First-principles data

Ba3PbO4 in C2/m, monoclinic; r2SCAN meta-GGA; m_e* (DOS) 1.5 mₑ; effective density of states for electrons at T = 300 K 4.7e+19 per cm³; energy of the next conduction band above the lowest one 0.17 eV; effective mass (holes) 0.67 mₑ; m*_DOS,h 0.85 mₑ; N_V (300 K) 2e+19 per cm³
LaNbRh2Bi2 in Pmn21, orthorhombic; r2SCAN meta-GGA; m_e* (DOS) 1.2 mₑ; effective density of states for electrons at T = 300 K 3.3e+19 per cm³; energy of the next conduction band above the lowest one 0.00 eV; effective mass (holes) 1.7 mₑ; m*_DOS,h 3.1 mₑ; N_V (300 K) 1.4e+20 per cm³
NiMn3Cl8 in C222, orthorhombic; r²SCAN+U; m_e* (DOS) 5.6 mₑ; effective density of states for electrons at T = 300 K 3.3e+20 per cm³; energy separation to the next conduction band of the same spin 0.05 eV; effective mass (holes) 4.0 mₑ; m*_DOS,h 5.8 mₑ; N_V (300 K) 3.5e+20 per cm³
C10H12N2O10Zn2 in P21/c; r²SCAN+rVV10; m_e* (DOS) 19 mₑ; effective density of states for electrons at T = 300 K 2.1e+21 per cm³; energy of the next conduction band above the lowest one 0.00 eV; effective mass (holes) 3.7 mₑ; m*_DOS,h 5.1 mₑ; N_V (300 K) 2.9e+20 per cm³
Li2BeH4 in I-42m, tetragonal; r2SCAN meta-GGA; m_e* (DOS) 0.84 mₑ; effective density of states for electrons at T = 300 K 1.9e+19 per cm³; energy of the next conduction band above the lowest one 0.72 eV; effective mass (holes) 1.1 mₑ; m*_DOS,h 1.1 mₑ; N_V (300 K) 3e+19 per cm³
C14H14CuN2O6 in P-1, triclinic; r²SCAN+rVV10; m_e* (DOS) 4.6 mₑ; effective density of states for electrons at T = 300 K 2.5e+20 per cm³; energy separation to the next conduction band of the same spin 0.03 eV; separation between the spin-up and spin-down conduction band minima 0.94 eV; effective mass (holes) 4.1 mₑ; m*_DOS,h 4.8 mₑ
KFeInH6 in P312, trigonal; r2SCAN meta-GGA; m_e* (DOS) 2.0 mₑ; effective density of states for electrons at T = 300 K 7e+19 per cm³; energy of the next conduction band above the lowest one 1.43 eV; effective mass (holes) 12 mₑ; m*_DOS,h 18 mₑ; N_V (300 K) 1.9e+21 per cm³
SrAg2Ta2O7 in Immm, orthorhombic; r2SCAN meta-GGA; m_e* (DOS) 0.58 mₑ; effective density of states for electrons at T = 300 K 1.1e+19 per cm³; energy of the next conduction band above the lowest one 0.97 eV; effective mass (holes) 2.2 mₑ; m*_DOS,h 3.6 mₑ; N_V (300 K) 1.7e+20 per cm³
Y2Pa2Se7 in Imm2, orthorhombic; r2SCAN meta-GGA; m_e* (DOS) 2.2 mₑ; effective density of states for electrons at T = 300 K 8.2e+19 per cm³; energy separation to the next conduction band of the same spin 0.00 eV; effective mass (holes) 5.2 mₑ; m*_DOS,h 6.6 mₑ; N_V (300 K) 4.2e+20 per cm³
Li4CrSnO6 in C2, monoclinic; r²SCAN+U; m_e* (DOS) 8.3 mₑ; effective density of states for electrons at T = 300 K 6e+20 per cm³; energy separation to the next conduction band of the same spin 2.36 eV; separation between the spin-up and spin-down conduction band minima 1.51 eV; effective mass (holes) 3.3 mₑ; m*_DOS,h 4.6 mₑ
CsLiOsH6 in Cm; r2SCAN meta-GGA; m_e* (DOS) 5.1 mₑ; effective density of states for electrons at T = 300 K 2.9e+20 per cm³; energy of the next conduction band above the lowest one 1.53 eV; effective mass (holes) 3.1 mₑ; m*_DOS,h 11 mₑ; N_V (300 K) 8.8e+20 per cm³
Rb3Ca2Cl7 in I4/mmm; r²SCAN+rVV10; m_e* (DOS) 0.46 mₑ; effective density of states for electrons at T = 300 K 7.7e+18 per cm³; energy of the next conduction band above the lowest one 0.35 eV; effective mass (holes) 4.6 mₑ; m*_DOS,h 5.9 mₑ; N_V (300 K) 3.6e+20 per cm³